Simulation summary

GGA-PBEsol gives the (100) surface of La3B4 [Immm] (4.8 Å film) a workfunction of 2.57 eV.
r²SCAN gives the (101) surface of LaMg4Co [Pmma] (ending in Mg over La) a workfunction of 3.37 eV.
r²SCAN gives D0a Cu3Al(001) surface (terminated by CuAl over 2 Cu) a workfunction of 4.48 eV.
r²SCAN+SOC predicts that BaCa2Sn(001) surface [Cmcm] (thickness t = 9.0 Å) has a workfunction of 2.41 eV.
r²SCAN predicts that SrIrGe3(101) surface [I4mm] (terminated by Ge over Ge and Ir) has a workfunction of 4.63 eV.
HSE06 predicts that a (100)-oriented slab of Pt2Pd3Zn2 (around 13 Å in thickness, indices relative to the ordered structure's axes, outermost Pd exchanged for Ni) has a workfunction of 4.50 eV.
r²SCAN predicts that the (100) face of thallium antimonide (TlSb) [C2/m] has a workfunction of 3.56 eV.
r²SCAN predicts that the (111) surface of YPd2In [Fm-3m] (ending in In over Pd) has a workfunction of 4.24 eV.
GGA-PBEsol predicts that ScTiN2(10-14) surface [R-3m] has a workfunction of 2.67 eV.
r²SCAN predicts that YAl2Ge2(10-12) surface [P-3m1] has a workfunction of 4.16 eV.
r²SCAN gives Pd3In7(110) surface [Im-3m] (terminated by a half-occupied layer of In over Pd) a workfunction of 4.11 eV.
r²SCAN gives the (121) surface of La3Mg4Zn4 [Immm] (ending in Mg over Zn) a workfunction of 3.36 eV.
r²SCAN+rVV10 predicts that Ca5As3(0001) surface [P63/mcm] (terminated by Ca3As3 over 2 Ca) has a workfunction of 3.17 eV.